DFT results

hybrid DFT (HSE06) gives the (11-20) surface of Pb3Mg2S3Se2 (R3m, #160) (8.1 Å slab) (remark: doubtful: the cells may differ in a second way, such as a distortion that only some of them made, so their differences needn't come from the stated change) a calculated bandgap of 2.54 eV.

r²SCAN+rVV10 gives Pmna PdP2O6(210) on C2/m As2Te3(001) a work of separation per unit area of 1.18 J/m², a minimum interfacial distance of 2.35 Å and an interfacial dipole energy of 2.42 eV.